InPdLa (P-62m) / r²SCAN / mean Bader basin volume (La): 22.9 Å³ / mean Bader basin volume (Pd): 25.2 Å³ / mean Bader basin volume (In): 24.6 Å³
MgCa2Sr (P4/mmm) / r²SCAN / mean Bader basin volume (Sr): 34.6 Å³ / mean Bader basin volume (Ca): 34.0 Å³ / mean Bader basin volume (Mg): 59.3 Å³
Zn8In (I4/mmm) / r²SCAN / mean Bader basin volume (Zn): 15.1 Å³ / mean Bader basin volume (In): 20.0 Å³
CsTa2(P3O10)(PO4)2 (P-1) / r²SCAN / mean Bader basin volume (Cs): 38.3 Å³ / mean Bader basin volume (Ta): 8.9 Å³ / mean Bader basin volume (P): 2.9 Å³ / mean Bader basin volume (O): 17.0 Å³
Re2O13S2 (Pba2) / r2SCAN+rVV10 / mean Bader basin volume (Re): 9.4 Å³ / mean Bader basin volume (S): 3.6 Å³ / mean Bader basin volume (O): 15.3 Å³
Rh5TiAs (P4/mmm) / r²SCAN / mean Bader basin volume (Ti): 8.9 Å³ / mean Bader basin volume (Rh): 16.0 Å³ / mean Bader basin volume (As): 13.5 Å³
In2RhCaBa (P4/mmm) / r²SCAN / mean Bader basin volume (Ba): 32.7 Å³ / mean Bader basin volume (Ca): 16.3 Å³ / mean Bader basin volume (Rh): 27.5 Å³ / mean Bader basin volume (In): 35.3 Å³
ScCu5S4 (Immm) / r²SCAN / mean Bader basin volume (Cu): 12.9 Å³ / mean Bader basin volume (Sc): 10.2 Å³ / mean Bader basin volume (S): 20.7 Å³